Computed values

[r²SCAN] In₂HgTe₂ [P-1], neutral Te interstitial, 30-atom cell, from the pure elements (remark: doubtful: a label or description may not fit the structure that was computed): formation energy = -0.03 eV
[N12] Sr₂Pt₄NiGa₃ [P-4m2], neutral Ga vacancy (5-fold site), 30-atom cell, from the pure elements (remark: doubtful: it includes the strain energy of another functional's geometry): formation energy = 1.77 eV
[r2SCAN+SOC] MgAu₆ [P4/mmm], neutral Mg vacancy, 28-atom cell, Mg-rich (remark: doubtful: it includes the strain energy of another functional's geometry): formation energy = 1.93 eV
[HSE] Ag5In2Sn [Pmmm], neutral Ag vacancy (site 3 of 4), 32-atom cell, from the pure elements (remark: doubtful: it includes the strain energy of another functional's geometry): formation energy = 0.41 eV
[HSE] Ti2CoAl2 [I4mm], neutral Al vacancy (12-fold site), 25-atom cell, from the pure elements (remark: doubtful: it includes the strain energy of another functional's geometry): formation energy = 3.26 eV
[HSE] Ta₂W₂MoSi₁₀ [Fmm2], neutral Mo antisite on the Ta site (site 1 of 2), 45-atom cell, from the pure elements (remark: doubtful: it includes the strain energy of another functional's geometry): formation energy = -0.18 eV
[r²SCAN] KCuSe [P6₃/mmc], neutral K vacancy, K-rich: formation energy = 1.75 eV
[PET-OMat-S (machine-learned potential)] LaTaN₂O [Pmc2₁], neutral Ta vacancy, 40-atom cell, from the pure elements: formation energy = 12.28 eV
[r2SCAN+rVV10] NaLi₂CrO₄ [I-42m], neutral Li antisite on the Cr site, 32-atom cell, from the pure elements: formation energy = 7.53 eV
[r²SCAN] Mo4Cr3 [P6/mmm], neutral Cr vacancy, 28-atom cell, Cr-rich: formation energy = 2.44 eV
[PET-MAD-S 1.6 (machine-learned potential)] NbIr₂Rh [P4/mmm], neutral C in an interstitial position, 32-atom cell, from the pure elements: formation energy = 2.05 eV
[r2SCAN+rVV10] CoRe₂O₈ [P-3], neutral O vacancy (1-fold site), 33-atom cell, from the pure elements: formation energy = 3.43 eV
[r²SCAN] Ti5Ta5W2 [C2/m], neutral W-on-Ta antisite (site 3 of 3), 36-atom cell, from the pure elements: formation energy = -0.24 eV
[HSE] Y3MnAl3Ge2 [P-62m], neutral Y-on-Al antisite, 27-atom cell, from the pure elements (remark: not the ground state; doubtful: it includes the strain energy of another functional's geometry): formation energy = 1.55 eV
[MACE-MPA-0 (machine-learned potential)] In₃AlN₄ [Pm], neutral In vacancy (site 6 of 6), 32-atom cell, from the pure elements: formation energy = 5.14 eV
[r2SCAN+rVV10] K₃InP₂ [Ibam], neutral P vacancy, P-rich: formation energy = 2.40 eV
[SevenNet-0+D3(BJ) (machine-learned potential)] In₂GaN₃ [R3], neutral Ga vacancy (site 2 of 2), 24-atom cell, from the pure elements: formation energy = 7.13 eV
[MS0] Ba₈Rh₃Ag [R-3m], neutral Ba interstitial, 24-atom cell, from the pure elements (remark: doubtful: it includes the strain energy of another functional's geometry): formation energy = 0.97 eV
[rVV10] TiPdTe₄ [P-3m1], neutral Te antisite on the Pd site, 24-atom cell, from the pure elements: formation energy = 1.73 eV
[GGA-PBEsol] KCd₂F₅ [Immm], neutral F vacancy (3-fold site), 32-atom cell, from the pure elements: formation energy = 4.42 eV
[r²SCAN] RbBa₃Ir₆O₁₉ [R3], neutral Rb vacancy, Rb-rich: formation energy = 4.47 eV
[r²SCAN] Ga2Al2P3As [Cmm2], neutral P-on-As antisite, 32-atom cell, from the pure elements: formation energy = -0.22 eV
[BLYP] Ta3Cr [P4/mmm], neutral B interstitial, 32-atom cell, Cr-rich (remark: doubtful: it includes the strain energy of another functional's geometry): formation energy = 0.41 eV
[r²SCAN] AgRhF₆ [P-1], neutral Ag vacancy, Ag-rich: formation energy = 2.71 eV
[r²SCAN] Sr₂RuCoO₆ [C2/m], neutral Ru vacancy, 40-atom cell, from the pure elements: formation energy = 4.85 eV
[rMS-RPBEl] VB₃ [C2/m], neutral vanadium vacancy, 24-atom cell, V-rich (remark: doubtful: it includes the strain energy of another functional's geometry): formation energy = 4.58 eV
[MS1] BaMg₄In₈ [C2/m], neutral Mg interstitial, 26-atom cell, from the pure elements (remark: doubtful: it includes the strain energy of another functional's geometry): formation energy = 0.73 eV
[r2SCAN+D4] LaAuOS [Cmme], neutral O vacancy, 32-atom cell, from the pure elements: formation energy = 6.56 eV
[WC] SrLaCuTe₃ [P-1], neutral Sr vacancy, 36-atom cell, from the pure elements (remark: doubtful: it includes the strain energy of another functional's geometry): formation energy = 4.88 eV
[r²SCAN] TbCd₂ [P6/mmm], neutral Cd vacancy, Cd-rich: formation energy = 1.62 eV
[r2SCAN+rVV10] Ba4In2Te2S5 [P4/mbm], neutral Ba vacancy, site 4g at 0.16 0.66 0, Ba-rich: formation energy = 6.85 eV
[r²SCAN] Ga6N5Sb [Pm], neutral N vacancy (site 5 of 5), 24-atom cell, from the pure elements (remark: doubtful): formation energy = 2.07 eV